First-principles data

According to r²SCAN, YSc2SnC (P4/mmm) has a volume of the conventional unit cell (Z = 1) of 100.9 Å³ and a volume per atom of 20.17 Å³.
According to BEEF-vdW, Ba2Au3Si (Pmm2) has a volume of the conventional unit cell of 174.7 Å³ and a number of atoms in the cell of 6.
According to r²SCAN, barium zinc oxide (BaZnO2) (P3121) has a volume of the conventional unit cell of 201.5 Å³ and a number of formula units Z of 3.
At the r²SCAN level, MgAs4 (P21/c) shows a volume of the conventional unit cell (Z = 2) of 234.5 Å³ and a volume per atom of 23.45 Å³.
According to HISS, Ta2CrRu (P4/mmm) has a volume of the conventional unit cell (4 atoms) of 59.85 Å³.
At the r²SCAN level, Al72O71N24S (Cm) shows a volume of the conventional unit cell of 3068 Å³ and a number of formula units Z of 2.
According to PET-OMat-S (machine-learned potential), TaTi3Si4 (Pmmm) has a volume of the conventional unit cell (Z = 1) of 120.3 Å³.
At the r²SCAN level, KLiZnO2 (C2/m) shows a volume of the conventional unit cell (Z = 4) of 254.1 Å³ and a volume per atom of 12.71 Å³.
At the MACE-MPA-0 (machine-learned potential) level, FePd2Cu (P4/mmm) shows a volume of the conventional unit cell of 55.64 Å³ and a number of formula units Z of 1.
According to SevenNet-0 (machine-learned potential), dicobalt germanide (Co2Ge) (Pnma) has a volume of the conventional unit cell (12 atoms) of 140.5 Å³ and a volume per atom of 11.71 Å³.
At the PBEsol level, MgBi2O4 (C2/m) shows a volume of the conventional unit cell of 207.8 Å³, a number of atoms in the cell of 14 and a volume per atom of 14.84 Å³.
According to MACE-MPA-0 (machine-learned potential), Sc6GeTe5 (C2/m) has a volume of the conventional unit cell of 603.5 Å³ and a number of atoms in the cell of 24.